Simulation summary

| crystal | symmetry | theory | remark | result |
|---|---|---|---|---|
| RhBa₂KH₈ | P3̄m1, #164 | DFT-r2SCAN | - | cell volume V (Z = 1) 179.8 Å³ |
| AuLi₃Cl₄ | I4/mmm, #139 | PET-MAD-S 1.6 (machine-learned potential) | - | unit-cell volume 303.0 Å³; number of formula units Z 2 |
| KHBr₂ | C2/c, #15 | DFT-r2SCAN | - | conventional cell volume (Z = 4) 501.8 Å³ |
| V2Se | P4/nmm | BEEF-vdW | - | unit-cell volume 98.72 Å³; number of atoms in the cell 6; volume per atom 16.45 Å³ |
| Zn₂Be₃S₅ | R3m, #160 | PET-OMat-S (machine-learned potential) | - | conventional cell volume (hexagonal axes, Z = 3) 501.9 Å³ |
| HoWO4Cl | C2/m | DFT-r2SCAN | - | unit cell volume (Z = 4) 479.4 Å³; volume per atom 17.12 Å³ |
| Fe₆Mn | C2/m, #12 | DFT-PBEsol | not the ground state; doubtful | unit cell volume (14 atoms) 139.9 Å³ |
| InAgTe₂ | Pmn2₁, #31 | optB88-vdW | - | unit-cell volume 288.9 Å³; number of atoms in the cell 8 |
| ZnSnSSe | Pmmn, #59 | DFT-PBEsol | - | unit cell volume 170.2 Å³; number of atoms in the cell 8 |
| Pd₂KRb₃Te₂O₁₀ | P2₁/m, #11 | DFT-r2SCAN | - | unit cell volume 552.2 Å³; number of formula units Z 2 |
| Tl2Hg3S4 | R3m | DFT-PBEsol | - | cell volume V (hexagonal axes, 27 atoms) 716.0 Å³ |
| Ta9W | Cmmm | DFT-r2SCAN | - | unit cell volume 356.2 Å³; number of formula units Z 2 |
| Mo₄ZrSc | F4̄3m, #216 | DFT-r2SCAN | - | volume of the conventional unit cell 435.4 Å³; number of formula units Z 4 |
| PbCsAs | R3m, #160 | DFT-PBEsol | - | unit-cell volume (hexagonal axes, 9 atoms) 330.3 Å³ |
| GaAl4As2Sb3 | Cm | DFT (LDA) | - | unit cell volume 515.0 Å³; number of atoms in the cell 20 |
| Pb₃V₂NbMg₆ | C2/m, #12 | DFT-PBEsol | - | unit cell volume 479.9 Å³; number of formula units Z 2 |
| VSb₂ | I4/mcm, #140 | DFT-r2SCAN | - | volume of the conventional unit cell (12 atoms) 256.8 Å³ |
| V₂ZrScSb₂ | I4mm, #107 | PET-OMAD-S (machine-learned potential) | - | conventional cell volume 224.8 Å³; number of atoms in the cell 12 |
| BaTiS2O | P4/mmm | BLYP | - | unit cell volume (5 atoms) 103.1 Å³; volume per atom 20.62 Å³ |
| C₂₂H₁₈N₄O₆S₂ | P2₁/c, #14 | rVV10 | - | volume of the conventional unit cell 1012 Å³; number of formula units Z 2; volume per atom 9.733 Å³ |
| Al₃InAs₃P | Amm2, #38 | DFT-PBEsol | - | volume of the unit cell 375.4 Å³; number of formula units Z 2 |
| ordered In₀.₅Ga₀.₅P | Cm, #8 | DFT-PBEsol | - | unit-cell volume (24 atoms) 542.8 Å³ |
| hexagonal Mn3Ga | P63/mmc | MACE-MPA-0 (machine-learned potential) | not the ground state | cell volume (Z = 2) 99.76 Å³; volume per atom 12.47 Å³ |
| CuAg₈ | C2/m, #12 | EAM (force field) | - | unit cell volume (18 atoms) 297.8 Å³ |